{"compound": "orthorhombic S1 Sn3 Te2", "space_group": "Immm", "system": "(001)-oriented surface, outermost layer Te, subsurface Sn", "method": "r²SCAN+rVV10", "perpendicular relaxation of the outermost tellurium atoms away from the slab's central plane [Å]": 0.05}
{"compound": "tetragonal Ce1 Pd1 Sb2", "space_group": "P4/nmm", "system": "(101)-oriented surface, outermost layer Sb, subsurface PdSb", "method": "DFT (r2SCAN)", "perpendicular relaxation of the outermost antimony atoms away from the slab's central plane [Å]": 0.14}
{"compound": "rhombohedral Au1 Ga1 O2", "space_group": "R3̄m", "system": "(112̄0)-oriented surface, outermost layer Au1 Ga1 O2, subsurface Au1 Ga1 O2", "method": "DFT (r2SCAN)", "perpendicular relaxation of the outermost gold atoms away from the slab's central plane [Å]": 0.01, "perpendicular relaxation of the outermost gallium atoms away from the slab's central plane [Å]": -0.20, "perpendicular relaxation of the outermost oxygen atoms away from the slab's central plane [Å]": 0.02}
{"compound": "Cd2TeSe", "space_group": "P3m1", "system": "(11-20) surface, ending in Cd2TeSe over Cd2TeSe", "method": "r²SCAN+rVV10", "perpendicular relaxation of the outermost tellurium atoms away from the slab's central plane [Å]": 0.43, "perpendicular relaxation of the outermost selenium atoms away from the slab's central plane [Å]": -0.09}
{"compound": "tetragonal Ag1 La3", "space_group": "P4/mmm", "system": "(102)-oriented surface, outermost layer La, subsurface LaAg", "method": "DFT (r2SCAN)", "perpendicular relaxation of the outermost lanthanum atoms away from the slab's central plane [Å]": 0.14}
{"compound": "orthorhombic Er2 S4 Sr1", "space_group": "Pnma", "system": "(100)-oriented surface, outermost layer Sr, subsurface S", "method": "DFT (r2SCAN)", "perpendicular relaxation of the outermost strontium atoms away from the slab's central plane [Å]": -0.45}
{"compound": "hexagonal GaTe", "system": "(0001)-oriented surface, outermost layer Te, subsurface Ga", "method": "r²SCAN+rVV10", "perpendicular relaxation of the outermost tellurium atoms away from the slab's central plane [Å]": 0.00}
{"compound": "rhombohedral Ag2 Al7 Sr3", "space_group": "R3̄m", "system": "(101̄1)-oriented surface, outermost layer half a plane of Sr, subsurface Al, Sr and Ag", "method": "DFT (r2SCAN)", "perpendicular relaxation of the outermost strontium atoms away from the slab's central plane [Å]": -0.23}
{"compound": "triclinic C₇H₈CuIN₂O", "space_group": "P1̄", "system": "(010)-oriented surface, outermost layer H (out of CH), subsurface 2 H, C, H, CO, C, CNH₂, C, C (out of CH) and CH", "method": "r²SCAN+rVV10", "perpendicular relaxation of the outermost hydrogen atoms away from the slab's central plane [Å]": -0.06}
{"compound": "tetragonal Cu1 F1 Se1 Sr1", "space_group": "P4/nmm", "system": "(100)-oriented surface, outermost layer Cu1 F1 Se1 Sr1, subsurface Cu1 F1 Se1 Sr1", "method": "DFT (r2SCAN)", "perpendicular relaxation of the outermost strontium atoms away from the slab's central plane [Å]": -0.14, "perpendicular relaxation of the outermost copper atoms away from the slab's central plane [Å]": -0.59, "perpendicular relaxation of the outermost selenium atoms away from the slab's central plane [Å]": 0.16, "perpendicular relaxation of the outermost fluorine atoms away from the slab's central plane [Å]": 0.18}
{"compound": "tetragonal Al3 Mn1 Ni2", "space_group": "P4/mmm", "system": "(100)-oriented surface, outermost layer half a plane of Al, subsurface MnNi₂", "method": "DFT (r2SCAN)", "perpendicular relaxation of the outermost aluminum atoms away from the slab's central plane [Å]": -0.06}
{"compound": "AlTa2O6", "space_group": "P42/mnm", "system": "(001) surface, ending in half a plane of AlO2 over TaO2", "method": "DFT (r2SCAN)", "perpendicular relaxation of the outermost aluminum atoms away from the slab's central plane [Å]": -0.35, "perpendicular relaxation of the outermost oxygen atoms away from the slab's central plane [Å]": 0.00}
{"compound": "orthorhombic Ba1 Fe1 O10 Si4", "space_group": "P2₁2₁2", "system": "(001)-oriented surface, outermost layer Ba, subsurface 2 O", "method": "r²SCAN+U", "perpendicular relaxation of the outermost barium atoms away from the slab's central plane [Å]": -0.46}
{"compound": "tetragonal Mo1 Nb2 Rh1", "space_group": "P4/mmm", "system": "(100)-oriented surface, outermost layer half a plane of Nb, subsurface MoRh", "method": "DFT (r2SCAN)", "perpendicular relaxation of the outermost niobium atoms away from the slab's central plane [Å]": -0.14}
{"compound": "trigonal O6 Sn1 V2", "space_group": "P3̄1m", "system": "(101̄2)-oriented surface, outermost layer O, subsurface V, O and O", "method": "DFT (r2SCAN)", "perpendicular relaxation of the outermost oxygen atoms away from the slab's central plane [Å]": 0.12}
{"compound": "SrMg2Ag", "space_group": "Cmcm", "system": "(100) surface, ending in SrMg2Ag over SrMg2Ag", "method": "DFT (r2SCAN)", "perpendicular relaxation of the outermost strontium atoms away from the slab's central plane [Å]": 0.01, "perpendicular relaxation of the outermost silver atoms away from the slab's central plane [Å]": -0.13, "perpendicular relaxation of the outermost magnesium atoms away from the slab's central plane [Å]": -0.10}
{"compound": "Zr3GaC", "space_group": "Cmcm", "system": "(010) surface, ending in half a plane of Ga over 2 Zr", "method": "DFT (r2SCAN)", "perpendicular relaxation of the outermost gallium atoms away from the slab's central plane [Å]": -0.22}
{"compound": "tetragonal F1 Mn1 Sb1 Sr1", "space_group": "P4/nmm", "system": "(101)-oriented surface, outermost layer Sb, subsurface MnF", "method": "DFT (r2SCAN)", "perpendicular relaxation of the outermost antimony atoms away from the slab's central plane [Å]": 0.12}
{"compound": "cubic Au1 Li3", "space_group": "Fm3̄m", "system": "(110)-oriented surface, outermost layer Au1 Li3, subsurface Au1 Li3", "method": "DFT (r2SCAN)", "perpendicular relaxation of the outermost gold atoms away from the slab's central plane [Å]": -0.27}
{"compound": "orthorhombic Ca3 Mg1 Pd3", "space_group": "Cmcm", "system": "(001)-oriented surface, outermost layer half a plane of Mg, subsurface Pd", "method": "DFT (r2SCAN)", "perpendicular relaxation of the outermost magnesium atoms away from the slab's central plane [Å]": -0.04}
{"compound": "rhombohedral Ba2 La2 O12 W2 Zn1", "space_group": "R3̄", "system": "(011̄2)-oriented surface, outermost layer O, subsurface La", "method": "DFT (r2SCAN)", "perpendicular relaxation of the outermost oxygen atoms away from the slab's central plane [Å]": -0.20}
{"compound": "monoclinic Ag2 F8 Ni1 Rh1", "space_group": "P2/m", "system": "(101̄)-oriented surface, outermost layer 2 F, subsurface 2 F and Ag₂NiRh", "method": "DFT (r2SCAN)", "perpendicular relaxation of the outermost fluorine atoms away from the slab's central plane [Å]": -0.01}
{"compound": "orthorhombic ordered AgSn₀.₅Ge₀.₅S₂", "space_group": "Pmn2₁", "system": "(010)-oriented surface, outermost layer 2 S, subsurface 2 Ag", "method": "DFT (r2SCAN)", "perpendicular relaxation of the outermost sulfur atoms away from the slab's central plane [Å]": 0.06}
{"compound": "tetragonal O7 Sr3 Zr2", "space_group": "I4/mmm", "system": "(110)-oriented surface, outermost layer half a plane of O, subsurface Sr₃Zr₂O₃", "method": "DFT (r2SCAN)", "perpendicular relaxation of the outermost oxygen atoms away from the slab's central plane [Å]": -0.55}
{"compound": "MgTiN2", "space_group": "R-3m", "system": "(11-26) surface, ending in N over MgTi", "method": "DFT (r2SCAN)", "perpendicular relaxation of the outermost nitrogen atoms away from the slab's central plane [Å]": -0.05}
{"compound": "tetragonal Y₂Ge₂O₇", "system": "(001)-oriented surface, outermost layer half a plane of Y₂Ge₂O₂, subsurface O", "method": "DFT (r2SCAN)", "perpendicular relaxation of the outermost germanium atoms away from the slab's central plane [Å]": -0.67, "perpendicular relaxation of the outermost oxygen atoms away from the slab's central plane [Å]": 0.32, "perpendicular relaxation of the outermost yttrium atoms away from the slab's central plane [Å]": -0.47}
{"compound": "rhombohedral As2 Ge3 Te6", "space_group": "R3̄m", "system": "(0001)-oriented surface, outermost layer Te, subsurface As", "method": "r²SCAN+rVV10", "perpendicular relaxation of the outermost tellurium atoms away from the slab's central plane [Å]": 0.00}
{"compound": "orthorhombic SrIrO₃", "system": "(100)-oriented surface, outermost layer half a plane of Ir₂O₂, subsurface Sr, 2 O, 2 O, Sr and Ir₂O₂", "method": "DFT (r2SCAN)", "perpendicular relaxation of the outermost iridium atoms away from the slab's central plane [Å]": -0.38, "perpendicular relaxation of the outermost oxygen atoms away from the slab's central plane [Å]": 0.90}
{"compound": "keatite (SiO₂)", "system": "(001)-oriented surface, outermost layer half a plane of O, subsurface half a plane of O, O, 3 Si, O, 2 O, 2 O, O, 3 Si, O, 2 O, 2 O, O, 3 Si, O and 2 O", "method": "DFT (r2SCAN)", "perpendicular relaxation of the outermost oxygen atoms away from the slab's central plane [Å]": -0.67}
{"compound": "Zr3Fe", "space_group": "C2/m", "system": "(001) surface, ending in Zr over Fe", "method": "DFT (r2SCAN)", "perpendicular relaxation of the outermost zirconium atoms away from the slab's central plane [Å]": -0.31}
{"compound": "monoclinic Lu1 O4 W1", "space_group": "P2/c", "system": "(001)-oriented surface, outermost layer half a plane of O, subsurface half a plane of O and O", "method": "r²SCAN+U", "perpendicular relaxation of the outermost oxygen atoms away from the slab's central plane [Å]": -0.28}
{"compound": "pseudobrookite Ga₂TiO₅", "system": "(011)-oriented surface, outermost layer half a plane of O, subsurface GaTiO", "method": "DFT (r2SCAN)", "perpendicular relaxation of the outermost oxygen atoms away from the slab's central plane [Å]": -0.09}